Simulation summary

[DFT (r2SCAN)] Ca2Pd5O12 (space group P-1, triclinic): magnetic moment per formula unit = 0.00 μB
[DFT (r2SCAN)] ZrCo2B2 (space group I4/mmm, tetragonal): net moment = 0.00 μB/formula unit
[DFT (r2SCAN)] Lu2Pd2Tl (space group P4/mbm, tetragonal): net magnetic moment per formula unit = 0.00 μB
[DFT (r2SCAN)] Ti3Fe2Sn3 (space group P-62m, hexagonal): total spin moment = 0.00 μB per formula unit